Calculated properties

Within r2SCAN+U ΔSCF, scaled to measurement, YSeCl (space group Pmmn, no. 59) is found to have an estimated lowest 4f→5d absorption energy of Ce³⁺ of 3.09 eV.

ordered K1.2Li0.8BaMgH6 (space group R3m, no. 160) was studied in r2SCAN+U ΔSCF, scaled to measurement, where its estimated lowest 4f→5d absorption energy of Ce³⁺ equals 2.37 eV.